Calculated properties

formula	space group	system	theory	result
Bi2OF4	C2/c	-	hybrid DFT (HSE06)	calculated energy gap 5.68 eV
NiSiO3	C2/c	neutral O vacancy (site 1 of 3), 40-atom cell	DD-RSH-CAM	max. atomic spin moment ms 1.861 μ_B